According to rVV10, Cs5P5Se12 in #81 has a unit-cell volume (44 atoms) of 1463 Å³ and a volume per atom of 33.25 Å³.

At the PBEsol level, CuAgSiSSe2 in P21 shows a unit-cell volume (Z = 2) of 248.5 Å³.